CdMnAl4Se8 [P-4] / r2SCAN+rVV10 / total magnetic moment per atom 0.00 μB/atom
Mg₂TiTa₂O₈ [#15] / r2SCAN+U / total magnetic moment per atom 0.00 μB/atom
Sc₆IrGa₃ [#11] / r2SCAN / total magnetic moment per atom 0.00 μB/atom
LaNi₁₀Si₂ [#129] / r2SCAN / total magnetic moment per atom 0.00 μB/atom
KY₂NiC₅ [#31] / r2SCAN / total magnetic moment per atom 0.00 μB/atom
TiGe₃N₅ [#156] / r2SCAN / total magnetic moment per atom 0.00 μB/atom
Ni₂Cu₃ [#213] / r2SCAN (remark: the magnetic order is undecided) / total magnetic moment per atom 0.14 μB/atom
Mn₂Fe₃Ni₃ [#166] / r2SCAN / total magnetic moment per atom 2.36 μB/atom
Fe₂Co₄ZnSi [#129], 2/2 superlattice / r2SCAN-L / total magnetic moment per atom 1.26 μB/atom
SmPdGe [#63] / PBEsol / total magnetic moment per atom 0.00 μB/atom
HfWCr [#74] / r2SCAN / total magnetic moment per atom 0.00 μB/atom
NO₂F [#63] / r2SCAN+rVV10 / total magnetic moment per atom 0.00 μB/atom
NbRuO₄ [#65], in the NbGeO₄ lattice / r2SCAN / total magnetic moment per atom 0.20 μB/atom
La3Au8Al3 [C2/m] / r2SCAN / total magnetic moment per atom 0.00 μB/atom
Mn₃Se₂S [#164] / r2SCAN+rVV10 / total magnetic moment per atom 0.00 μB/atom
Mg₂HgZnS₄ [#121] / HSE06 / total magnetic moment per atom 0.00 μB/atom
ScZrN2 [P4/mmm] / PBEsol / total magnetic moment per atom 0.00 μB/atom
Sr₄Ru₂WO₁₂ [#148] / r2SCAN / total magnetic moment per atom 0.00 μB/atom
NaTlCo₂Cl₈ [#2] / r2SCAN+U+rVV10 / total magnetic moment per atom 0.00 μB/atom
Sr₂CoSbO₆ [#87], in the Sr₂CoBiO₆ lattice / r2SCAN / total magnetic moment per atom 0.40 μB/atom
NiAgB₂F₈ [#164] / r2SCAN / total magnetic moment per atom 0.10 μB/atom
Zr2Co2Ga [Immm] / r2SCAN / total magnetic moment per atom 0.31 μB/atom
TaFe₄Al₃(110) surface [#123], film thickness 4.1 Å / r2SCAN / total magnetic moment per atom 1.09 μB/atom
Ni₄Ta₇VO₂₄ [#1] / r2SCAN+U / total magnetic moment per atom 0.00 μB/atom